## Rb2Pa2UTe6 (C2/m)
r2SCAN+rVV10 results
theoretical VBM-to-CBM gap of the insulating spin channel: 1.88 eV

## Sc2CrZrS6 (No. 146)
r²SCAN results
theoretical VBM-to-CBM gap of the insulating spin channel: 1.90 eV

## Bi2MgRhO6 (No. 14)
r²SCAN results
theoretical VBM-to-CBM gap of the insulating spin channel: 1.89 eV